Simulation summary

Calculations on Li2NiC2O6 (P21/c) with r2SCAN+U yield a mean atomic volume of 10.0 A^3/atom.
Calculations on Sc3NiAl3Ge2 (P-62m) with r2SCAN yield a ⟨q_Bader⟩(Sc) of 1.49 e, a ⟨q_Bader⟩(Ni) of -3.12 e, a ⟨q_Bader⟩(Al) of 1.16 e and a ⟨q_Bader⟩(Ge) of -2.42 e.
With r2SCAN, we obtain for the (1 1 0) surface plane of Ga5Y3O12 (Ia-3d) a valence band maximum below the vacuum level of 5.97 eV.
With HSE06, we obtain for Pt_Mo at the MoSi2(001)/Si(110) interface (1.59×10¹⁴ per cm²) (remark: a lone dopant may differ; an idealized interface; the same calculation in r2SCAN failed its lab check) an electron SBH of 0.75 eV and a p-type SBH of 0.40 eV.
Calculations on Rh5NbZr2 (Pbam) with r2SCAN yield a mean Zr Bader volume of 12.3 Å^3, a mean Nb Bader volume of 12.7 Å^3 and a mean Rh Bader volume of 18.3 Å^3.
Calculations on Au2KCs3As2 (Pm) with r2SCAN+rVV10 yield an energy above the convex hull of 14 meV/atom, a cohesive energy of 2.73 eV per atom, a crystal density of 5.98 g/cm³ and an energy of formation including the spin-orbit interaction of -0.600 eV per atom.
Calculations on NbEu3O7 (P-1) with r2SCAN yield a net magnetization of 1.38 T.
With r2SCAN+rVV10, we obtain for NH4PbCl3 (Pnma) a net magnetic moment μ of 0.00 Bohr magnetons per atom.
With r2SCAN, we obtain for NpRh3Zn2 (P-3m1) an imaginary part of the interband dielectric function at 3 eV of 16 and an imaginary part of the interband dielectric function at 5 eV of 9.1.
With r2SCAN, we obtain for the (0001) surface of Ti4InGaN2 (P-6m2) (ending in half a plane of In over Ti) an outward displacement of the outermost In atoms relative to the slab centre of -0.03 angstrom.
Calculations on Cu2ZnI4 (I-42m) with r2SCAN yield an average electron effective mass of 0.27 m_e.
Calculations on Y3In (P4/mmm) with PBEsol yield a lowest zone-center optical phonon frequency (negative if imaginary) of 92.16 cm^-1, an ab-plane electron-phonon resistivity at room temperature of 77.31 uOhm cm, a c-axis electron-phonon resistivity at room temperature of 86.41 uOhm cm, an electron-phonon coupling strength λ of 0.634 and a mean free path l_e of conduction electrons at room temperature of 2.443 nm.
Calculations on Ni3MgLa2As4 (P-4m2) with r2SCAN yield a mean La Bader volume of 21.3 Å^3, a mean Mg Bader volume of 5.8 Å^3, a mean Ni Bader volume of 14.2 Å^3 and a mean As Bader volume of 22.7 Å^3.
With r2SCAN, we obtain for In2PtIr (P4/mmm) a mean Ir Bader volume of 19.8 Å^3, a mean Pt Bader volume of 20.4 Å^3 and a mean In Bader volume of 14.2 Å^3.
With r2SCAN, we obtain for VS (P63/mmc) a modulus of elasticity in shear of 66 GPa and a Young's modulus E of 162 GPa.
Calculations on NbHfC (Pmn21) with r2SCAN yield a reflectivity (450 nm) of 43 %, a reflectivity (550 nm) of 44 %, a reflectivity (633 nm) of 47 % and a reflectivity (650 nm) of 47 %.